Computed values

1. K2NaP (space group P63/mmc): r2SCAN+rVV10 density of states effective mass for electrons 0.19 mₑ, effective density of states in the conduction band at 300 K 2e+18 cm^-3, energy separation to the next conduction band 2.15 eV, hole mass 2.8 mₑ, hole DOS effective mass 4.5 mₑ, effective density of states in the valence band at 300 K 2.4e+20 cm^-3
2. Nb3O13Sb3 (space group Cm): DFT-r2SCAN density of states effective mass for electrons 6.4 mₑ, effective density of states in the conduction band at 300 K 4.1e+20 cm^-3, energy separation to the next conduction band 0.06 eV, hole mass 1.9 mₑ, hole DOS effective mass 2.6 mₑ, effective density of states in the valence band at 300 K 1.1e+20 cm^-3
3. O6Ra5Sr (space group C2/m): DFT-r2SCAN density of states effective mass for electrons 0.84 mₑ, effective density of states in the conduction band at 300 K 1.9e+19 cm^-3, energy separation to the next conduction band 0.98 eV, hole mass 1.0 mₑ, hole DOS effective mass 2.7 mₑ, effective density of states in the valence band at 300 K 1.1e+20 cm^-3
4. BaO4PRb (space group Pnma): DFT-r2SCAN density of states effective mass for electrons 0.48 mₑ, effective density of states in the conduction band at 300 K 8.4e+18 cm^-3, energy separation to the next conduction band 0.67 eV, hole mass 6.9 mₑ, hole DOS effective mass 11 mₑ, effective density of states in the valence band at 300 K 8.6e+20 cm^-3
5. Cd2O3Rb2 (space group P21/c): DFT-r2SCAN density of states effective mass for electrons 0.23 mₑ, effective density of states in the conduction band at 300 K 2.7e+18 cm^-3, energy separation to the next conduction band 3.54 eV, hole mass 1.4 mₑ, hole DOS effective mass 2.1 mₑ, effective density of states in the valence band at 300 K 7.6e+19 cm^-3
6. MnSb2Te4 (space group C2/m): r2SCAN+rVV10 density of states effective mass for electrons 1.1 mₑ, effective density of states in the conduction band at 300 K 2.7e+19 cm^-3, E(next same-spin CB) − E(lowest CB) 0.03 eV, hole mass 0.78 mₑ, hole DOS effective mass 1.7 mₑ, effective density of states in the valence band at 300 K 5.6e+19 cm^-3
7. C3H10Cl2N2Pd (space group Pbcm): r2SCAN+rVV10 density of states effective mass for electrons 2.5 mₑ, effective density of states in the conduction band at 300 K 1e+20 cm^-3, energy separation to the next conduction band 0.00 eV, hole mass 1.5 mₑ, hole DOS effective mass 4.9 mₑ, effective density of states in the valence band at 300 K 2.7e+20 cm^-3
8. RbBCl3 (space group Pnnm): r2SCAN+rVV10 density of states effective mass for electrons 2.4 mₑ, effective density of states in the conduction band at 300 K 9.5e+19 cm^-3, energy separation to the next conduction band 0.00 eV, hole mass 4.3 mₑ, hole DOS effective mass 7.4 mₑ, effective density of states in the valence band at 300 K 5e+20 cm^-3
9. AgBr6CsIn (space group C2): r2SCAN+rVV10 density of states effective mass for electrons 7.8 mₑ, effective density of states in the conduction band at 300 K 5.5e+20 cm^-3, E(next same-spin CB) − E(lowest CB) 2.23 eV, hole mass 26 mₑ, hole DOS effective mass 10 mₑ, effective density of states in the valence band at 300 K 8.4e+20 cm^-3
10. Ba3NaO9Pu2 (space group Cm): DFT-r2SCAN density of states effective mass for electrons 16 mₑ, effective density of states in the conduction band at 300 K 1.6e+21 cm^-3, E(next same-spin CB) − E(lowest CB) 0.02 eV, hole mass 25 mₑ, hole DOS effective mass 11 mₑ, effective density of states in the valence band at 300 K 8.8e+20 cm^-3
11. OSr2Te (space group P4/nmm): r2SCAN+rVV10 density of states effective mass for electrons 0.43 mₑ, effective density of states in the conduction band at 300 K 7e+18 cm^-3, energy separation to the next conduction band 0.78 eV, hole mass 0.84 mₑ, hole DOS effective mass 2.4 mₑ, effective density of states in the valence band at 300 K 9.5e+19 cm^-3
12. BaCsS4Ta (space group P21/m): r2SCAN+rVV10 density of states effective mass for electrons 2.4 mₑ, effective density of states in the conduction band at 300 K 9.2e+19 cm^-3, energy separation to the next conduction band 0.21 eV, hole mass 1.8 mₑ, hole DOS effective mass 3.7 mₑ, effective density of states in the valence band at 300 K 1.8e+20 cm^-3
13. Na2MnGeF6 (space group R3): r2SCAN+U density of states effective mass for electrons 0.58 mₑ, effective density of states in the conduction band at 300 K 1.1e+19 cm^-3, E(next same-spin CB) − E(lowest CB) 1.97 eV, energy of the opposite-spin conduction band minimum above the CBM 0.29 eV, hole mass 1.5 mₑ, hole DOS effective mass 2.3 mₑ
14. CdH2S2 (space group P-1): r2SCAN+rVV10 density of states effective mass for electrons 0.31 mₑ, effective density of states in the conduction band at 300 K 4.3e+18 cm^-3, energy separation to the next conduction band 1.18 eV, hole mass 0.92 mₑ, hole DOS effective mass 1.2 mₑ, effective density of states in the valence band at 300 K 3.3e+19 cm^-3
15. β-AsLiO6U: DFT-r2SCAN density of states effective mass for electrons 30 mₑ, effective density of states in the conduction band at 300 K 4e+21 cm^-3, energy separation to the next conduction band 0.03 eV, hole mass 14 mₑ, hole DOS effective mass 11 mₑ, effective density of states in the valence band at 300 K 9.4e+20 cm^-3
16. CaZn2(O2)(PO4)2 (space group Pbcn): DFT-r2SCAN density of states effective mass for electrons 31 mₑ, effective density of states in the conduction band at 300 K 4.2e+21 cm^-3, E(next same-spin CB) − E(lowest CB) 0.00 eV, hole mass 10 mₑ, hole DOS effective mass 15 mₑ, effective density of states in the valence band at 300 K 1.5e+21 cm^-3
17. NiO4Se (space group Pmn21): r2SCAN+U density of states effective mass for electrons 0.49 mₑ, effective density of states in the conduction band at 300 K 8.6e+18 cm^-3, E(next same-spin CB) − E(lowest CB) 0.30 eV, hole mass 5.5 mₑ, hole DOS effective mass 4.8 mₑ, effective density of states in the valence band at 300 K 2.7e+20 cm^-3
18. K3Rb3S2Se4 (space group P-62m): r2SCAN+rVV10 density of states effective mass for electrons 0.79 mₑ, effective density of states in the conduction band at 300 K 1.8e+19 cm^-3, energy separation to the next conduction band 0.27 eV, hole mass 2.2 mₑ, hole DOS effective mass 3.7 mₑ, effective density of states in the valence band at 300 K 1.8e+20 cm^-3
19. Ba2CdO2I2 (space group C2/m): r2SCAN+rVV10 density of states effective mass for electrons 0.41 mₑ, effective density of states in the conduction band at 300 K 6.6e+18 cm^-3, energy separation to the next conduction band 1.22 eV, hole mass 3.0 mₑ, hole DOS effective mass 9.1 mₑ, effective density of states in the valence band at 300 K 6.8e+20 cm^-3
20. Br6Cs2Li2Sn (space group C2/m): r2SCAN+rVV10 density of states effective mass for electrons 1.5 mₑ, effective density of states in the conduction band at 300 K 4.7e+19 cm^-3, energy separation to the next conduction band 0.42 eV, hole mass 1.6 mₑ, hole DOS effective mass 2.9 mₑ, effective density of states in the valence band at 300 K 1.3e+20 cm^-3
21. Li3V(PO4)2 (space group P-1): r2SCAN+U density of states effective mass for electrons 20 mₑ, effective density of states in the conduction band at 300 K 2.3e+21 cm^-3, E(next same-spin CB) − E(lowest CB) 1.29 eV, hole mass 37 mₑ, hole DOS effective mass 22 mₑ, effective density of states in the valence band at 300 K 2.7e+21 cm^-3
22. O14P5Tm (space group C2/c): DFT-r2SCAN density of states effective mass for electrons 0.54 mₑ, effective density of states in the conduction band at 300 K 1e+19 cm^-3, energy separation to the next conduction band 0.64 eV, hole mass 6.7 mₑ, hole DOS effective mass 5.0 mₑ, effective density of states in the valence band at 300 K 2.8e+20 cm^-3
23. CePu3Se8Tl4 (space group R-3m): r2SCAN+rVV10 density of states effective mass for electrons 15 mₑ, effective density of states in the conduction band at 300 K 1.4e+21 cm^-3, E(next same-spin CB) − E(lowest CB) 0.00 eV, hole DOS effective mass 15 mₑ, effective density of states in the valence band at 300 K 1.5e+21 cm^-3, energy separation to the next valence band of the same spin 0.47 eV
24. NaS4SiY (space group P21/m): DFT-r2SCAN density of states effective mass for electrons 1.7 mₑ, effective density of states in the conduction band at 300 K 5.5e+19 cm^-3, energy separation to the next conduction band 0.46 eV, hole mass 0.99 mₑ, hole DOS effective mass 1.5 mₑ, effective density of states in the valence band at 300 K 4.8e+19 cm^-3